DFT results

anti-ThCr2Si2-type Gd₂BiO₂ by r²SCAN, for its lowest face → E_surf 0.82 J/m^2, work function 3.31 eV